Computed values

triclinic LaFe2Si2O8 (#1) by r2SCAN+U -> unit cell volume (13 atoms) 175.6 Å³
yavapaiite-type BaGeP2O8 (C2/m) by vdW-DF-cx -> unit cell volume (Z = 2) 305.9 Å³, volume per atom 12.75 Å³
cubic perovskite BaSiO3 (#221) by SCAN -> unit cell volume 54.29 Å³, number of formula units Z 1
tetragonal Ti8Si5C (#82) by r2SCAN+D3(BJ) -> unit cell volume 404.6 Å³, number of atoms in the cell 28
rhombohedral Sc2Zr5O13 (#146) by r2SCAN -> unit cell volume (hexagonal axes, Z = 6) 1378 Å³
tetragonal TaWN2 (#123) by PBEsol -> unit cell volume (4 atoms) 40.98 Å³, volume per atom 10.25 Å³
orthorhombic BiAlSe3 (#40) by r2SCAN+rVV10 -> unit cell volume (20 atoms) 583.6 Å³
LaAlF6 (Fm-3m) by AM05 -> unit cell volume 575.1 Å³, number of atoms in the cell 32
rhombohedral Zr2AlN (#166) by HSE06 -> unit cell volume (hexagonal axes, 12 atoms) 195.1 Å³
monoclinic Ag4Cu (#12) by PBEsol -> unit cell volume (20 atoms) 312.1 Å³
orthorhombic PrRe4Si2 (#65) by r2SCAN -> unit cell volume 241.2 Å³, number of formula units Z 2
Zr2Ag3 (P4/nmm) by PBEsol -> unit cell volume 187.4 Å³, number of formula units Z 2
HfZrW4 (F-43m) by r2SCAN -> unit cell volume 440.6 Å³, number of atoms in the cell 24, volume per atom 18.36 Å³
monoclinic Sr6TeSe2I6 (#12) by r2SCAN+D3(BJ) -> unit cell volume 1196 Å³, number of formula units Z 2
orthorhombic TiTa2NiAl8 (#69) by SevenNet-0 (machine-learned potential) -> unit cell volume 1487 Å³, number of atoms in the cell 96
monoclinic SnGeSb2Te2Se3 (#8) by MACE-MPA-0 (machine-learned potential) -> unit cell volume (Z = 2) 551.0 Å³
rhombohedral Ga5P3AsSb (#160) by r2SCAN+rVV10 -> unit cell volume (hexagonal axes) 663.7 Å³, number of formula units Z 3, volume per atom 22.12 Å³
tetragonal Lu2BiAlO6 (#87) by SevenNet-0 (machine-learned potential) -> unit cell volume 257.6 Å³, number of formula units Z 2, volume per atom 12.88 Å³
tetragonal Sr2RuSnO6 (#127) by PBE (remark: doubtful) -> unit cell volume (Z = 2) 263.2 Å³
monoclinic Ag2In2Se3Te (#5) by r2SCAN -> unit cell volume 471.9 Å³, number of formula units Z 2, volume per atom 29.50 Å³
V7W2Mo2 (C2/m) by PET-OMAD-S (machine-learned potential) -> unit cell volume (22 atoms) 304.8 Å³
orthorhombic YBiAl2O6 (#31) by r2SCAN -> unit cell volume 210.4 Å³, number of atoms in the cell 20
PbFeO(BO3) (Pnma) by MS2 -> unit cell volume 321.2 Å³, number of formula units Z 4, volume per atom 11.47 Å³
hexagonal Zr2TiN (#194) by MACE-MPA-0 (machine-learned potential) -> unit cell volume (8 atoms) 136.1 Å³, volume per atom 17.02 Å³